DFT results

| Formula | Space group | System | Method | Remark | Result |
|---|---|---|---|---|---|
| monoclinic CaZnAsO₄F | C2/c, monoclinic | holes | HSE06 + spin-orbit coupling | - | Seebeck coefficient at 300 K (doping 1e+18 per cm³) 703 μV/K; Seebeck coefficient at 300 K (doping 1e+19 per cm³) 505 μV/K; Seebeck coefficient at 300 K (doping 1e+20 per cm³) 310 μV/K; Seebeck coefficient at 300 K (doping 1e+21 per cm³) 136 μV/K |
| tetragonal Sn₂InPt₉ | P4/mmm, tetragonal | - | DFT-r2SCAN | - | permittivity at 633 nm (ε1) 6.8; permittivity at 633 nm (ε2) 46 |
| LaAg2Al10 | Fmmm | - | DFT-r2SCAN | - | states at the Fermi level 0.35 per eV per atom |
| InAgCs₂Cl₆ double perovskite | Fm3̄m, cubic | on the r2SCAN+rVV10 structure | DD-RSH-CAM with spin-orbit coupling | - | calculated band gap 4.20 eV |
| triclinic C₄H₁₂O₁₄P₂Zn | P1̄, triclinic | - | r²SCAN+rVV10 | - | rms displacement at 298 K (C, a) 0.138 Å; rms displacement at 298 K (C, b) 0.146 Å; rms displacement at 298 K (C, c) 0.131 Å; rms displacement at 298 K (P, a) 0.099 Å; rms displacement at 298 K (P, b) 0.092 Å; rms displacement at 298 K (P, c) 0.114 Å |
| orthorhombic IrMnCuS₄ | Imma, orthorhombic | - | DFT-r2SCAN | - | calculated band gap 0.00 eV |
| orthorhombic ZnRbI₃ | Cmc2₁, orthorhombic | - | r²SCAN+rVV10 | - | volume 40.8 Å³/atom |
| rhombohedral Ta₃SbP₆O₂₄ | R3, rhombohedral | at 300 K | DFT-r2SCAN | - | cubic forces at classical thermal displacements percent of harmonic 13 |
| tetragonal CrAsO₄ | I4₁md, tetragonal | - | r²SCAN+U | - | shear modulus 122 GPa; Young's modulus 309 GPa |
| rhombohedral PtFe₄ | R3̄m, rhombohedral | double counting: fixed, bands: r2scan, kelvin: 600 | r²SCAN+DMFT at 600 K with a fixed double counting | - | magnetic ions' share of the states at the poorer edge of the gap by DMFT, taken as 0 if there is no gap or a wide band sets it 0.00 % |
| Hg2GeSe4 | I-4 | holes | r²SCAN + spin-orbit coupling | The undoped crystal's own electrons and holes change the coefficient by 10 μV/K or more up to 10¹⁹ per cm³ at 900 K, and the second set's often at heavier doping and lower temperature too. Those values hang on the gap, and on giving electrons and holes the same relaxation time. r2SCAN usually makes a gap too narrow. HSE06 gives these bands a gap of 1.14 eV | Seebeck coefficient at 900 K (doping 1e+18 per cm³) 183 μV/K; Seebeck coefficient at 900 K (doping 1e+19 per cm³) 500 μV/K; Seebeck coefficient at 900 K (doping 1e+20 per cm³) 320 μV/K; Seebeck coefficient at 900 K (doping 1e+21 per cm³) 162 μV/K |
| monoclinic Pd₆Pt₂Nb(001) surface | C2/m, monoclinic | 11.8 Å film | SCAN+rVV10 | - | work function 5.10 eV |
| hexagonal MoN (112̄0) on rhombohedral La₄Ti₃O₁₂ (0001) | - | - | r²SCAN+rVV10 with HSE06 band edges | this method failed a lab check: a barrier's change between two metals on one substrate | electron barrier 0.51 eV; hole barrier 3.98 eV |
| tetragonal RhFeSi | P4/nmm, tetragonal | - | DFT-r2SCAN | - | mean interband ε2 from 800 to 2500 nm 31 |
| a-As₁₀Ge₃₂.₅Se₅₇.₅ | - | - | r²SCAN+rVV10 | a learned potential made the glass; this method failed its lab check; its conductivities tend to be low | Allen-Feldman thermal conductivity (100 K) 0.146 W/(m K); Allen-Feldman thermal conductivity (150 K) 0.156 W/(m K); Allen-Feldman thermal conductivity (200 K) 0.161 W/(m K); Allen-Feldman thermal conductivity (250 K) 0.163 W/(m K); Allen-Feldman thermal conductivity (400 K) 0.166 W/(m K); Allen-Feldman thermal conductivity (500 K) 0.167 W/(m K) |
| Hg5SeS4 | P3m1 | - | r²SCAN + spin-orbit coupling | The undoped crystal's own electrons and holes change the coefficient by 10 μV/K or more up to 10¹⁹ per cm³ at 300 K, up to 10²⁰ at 600 K and up to 10²⁰ at 900 K, and the second set's often at heavier doping and lower temperature too. Those values, of which some even have their sign reversed, hang on the gap, and on giving electrons and holes the same relaxation time. r2SCAN can close a real gap | undoped Seebeck coefficient (a, 300 K) -99 μV/K; undoped Seebeck coefficient (a, 600 K) -77 μV/K; undoped Seebeck coefficient (a, 900 K) -65 μV/K |
| rhombohedral GeSb₂Te₄ | - | holes | HSE06 + spin-orbit coupling | - | Seebeck coefficient at 300 K (doping 1e+18 per cm³) 233 μV/K; Seebeck coefficient at 300 K (doping 1e+19 per cm³) 136 μV/K; Seebeck coefficient at 300 K (doping 1e+20 per cm³) 105 μV/K; Seebeck coefficient at 300 K (doping 1e+21 per cm³) 33 μV/K |
| orthorhombic ZnPtYLa | Amm2, orthorhombic | - | r²SCAN+SOC | - | formation energy -0.79 eV/atom |
| tetragonal Ga₂CuAsTe₂ | I4̄m2, tetragonal | point defect v(Ga), in the growth that favours it most | r²SCAN+rVV10 with HSE06 band edges | further charges may be stable | formation energy with Fermi level at valence band top (charge -2) 2.27 eV; formation energy with Fermi level at valence band top (charge -3) 2.78 eV |
| Sr2MgPt4Ga3 | P-4m2 | - | DFT-r2SCAN | - | absorption of a small sphere in water (400 to 700 nm) 28 μm²/μm³; absorption of a small sphere in water (700 to 1350 nm) 4.7 μm²/μm³ |
| cubic InBa₂SbO₆ | Fm3̄m, cubic | holes | HSE06 + spin-orbit coupling | - | Seebeck coefficient at 300 K (doping 1e+18 per cm³) 730 μV/K; Seebeck coefficient at 300 K (doping 1e+19 per cm³) 532 μV/K; Seebeck coefficient at 300 K (doping 1e+20 per cm³) 336 μV/K; Seebeck coefficient at 300 K (doping 1e+21 per cm³) 151 μV/K |
| monoclinic AlCdAgTe₃ | Cm, monoclinic | - | DFT-r2SCAN | - | electronic permittivity by r2SCAN 7.70 |
| orthorhombic La₂LiRbSe₄ | Cmcm, orthorhombic | - | r²SCAN+rVV10 | - | rms displacement at 298 K (La, a) 0.086 Å; rms displacement at 298 K (La, b) 0.099 Å; rms displacement at 298 K (La, c) 0.098 Å; rms displacement at 298 K (Se, a) 0.098 Å; rms displacement at 298 K (Se, b) 0.113 Å; rms displacement at 298 K (Se, c) 0.121 Å |
| tetragonal Nb₂TiBi₂PbSrO₁₂ | I4mm, tetragonal | - | r²SCAN shifted to the HSE06 gap | - | refractive index at long wavelengths 2.38; electronic permittivity 5.66; refractive index at 589 nm 2.47; birefringence at long wavelengths 0.048; birefringence at 589 nm 0.055; onset of direct absorption at 1 per μm 3.83 eV |